{"formula": "monostrontium ruthenate (SrRuO₃)", "sg": "P2₁/m", "case": "(111̄) surface, O termination above O", "xc": "DFT (r2SCAN)", "moment within spheres of topmost atoms (O) [μB]": 0.08, "moment within spheres of topmost atoms (Ru) [μB]": 0.49}
{"formula": "CeOs2B2", "sg": "Fddd", "case": "(111) surface, ending in Ce over B", "xc": "DFT (r2SCAN)", "moment within spheres of topmost atoms (Ce) [μB]": 0.93}